First-principles data

crystal & space group & functional & remark & result \\
\hline
CsCuZn$_{12}$Al$_{2}$ & No. 189 & r²SCAN+rVV10 & - & cell volume V (Z = 1) 282.4 Å³ \\
Heusler MnNi$_{2}$Sb & - & MACE-MPA-0 (machine-learned potential) & - & unit-cell volume (16 atoms) 225.8 Å³; volume per atom 14.11 Å³ \\
Ca$_{3}$MgZn$_{3}$ & No. 44 & PET-OMAD-S (machine-learned potential) & - & unit-cell volume (Z = 2) 349.5 Å³; volume per atom 24.97 Å³ \\
BNT (NaBiTi$_{2}$O$_{6}$) & No. 12 & hybrid DFT (HSE06) & - & conventional cell volume 306.1 Å³; number of atoms in the cell 20 \\
rocksalt cadmium monoxide & - & optB88-vdW & - & unit cell volume (8 atoms) 106.0 Å³; volume per atom 13.25 Å³ \\
Mg$_{3}$PdAu$_{5}$Zn$_{3}$ & No. 44 & DFT-PBEsol & - & unit cell volume 381.2 Å³; number of formula units Z 2; volume per atom 15.88 Å³ \\
SrMgPF & No. 129 & PET-MAD-S 1.6+D3(BJ) (machine-learned potential) & - & cell volume V (8 atoms) 155.4 Å³ \\
K5Pb2F13 & C2/m & DFT (r2SCAN) & - & unit cell volume 699.2 Å³; number of formula units Z 2; volume per atom 17.48 Å³ \\
Sr2ErBiO6 & P21/c & hybrid DFT (HSE06) & - & unit cell volume (Z = 2) 291.0 Å³ \\
TaRu$_{2}$In & No. 225 & DFT (LDA) & - & volume of the conventional unit cell (Z = 4) 244.6 Å³ \\
LiVMoO4Cl & P21/m & r²SCAN+U & - & volume of the conventional unit cell (Z = 2) 242.7 Å³; volume per atom 15.17 Å³ \\
Ta$_{2}$Nb$_{2}$Pt & No. 8 & hybrid DFT (HSE06) & - & unit cell volume 171.7 Å³; number of formula units Z 2; volume per atom 17.17 Å³ \\
GdMg$_{5}$Cu$_{2}$ & No. 71 & DFT-PBE & - & cell volume V (Z = 2) 339.8 Å³ \\
Cu2Sb & P4/nmm & vdW-DF-cx & - & cell volume V (6 atoms) 96.12 Å³; volume per atom 16.02 Å³ \\
Hf$_{3}$V & No. 225 & DFT (r2SCAN) & doubtful: the run may have ended in a false, metastable or unconverged electronic or spin state & cell volume V (16 atoms) 315.2 Å³; volume per atom 19.70 Å³ \\
Cu$_{5}$InTe$_{4}$ & No. 8 & r²SCAN+rVV10 & - & unit-cell volume 467.2 Å³; number of formula units Z 2 \\